DFT results

orthorhombic HfZr₂N₂ [Immm] was studied in MS-B86bl, where its unit cell volume (10 atoms) equals 143.7 Å³.

Within BEEF-vdW, Sr2Pd6CuAg3 [P-6m2] is found to have a conventional cell volume (12 atoms) of 244.3 Å³ and a volume per atom of 20.36 Å³.